ordered CdTe0.5S0.5 (P3m1) was studied in strained cells' stresses (r2SCAN+rVV10), where its longitudinal (P-wave) modulus fed into AMSET equals 68 GPa.
Within strained cells' stresses (r2SCAN), Li4Ca3P4 (Immm) is found to have a longitudinal (P-wave) modulus fed into AMSET of 115 GPa.
Within strained cells' stresses (r2SCAN+rVV10), K5AuI4 (I4/mmm) is found to have a longitudinal (P-wave) modulus fed into AMSET of 23 GPa.
Within strained cells' stresses (r2SCAN+rVV10), WTeS (P-3m1) is found to have a longitudinal (P-wave) modulus fed into AMSET of 78 GPa.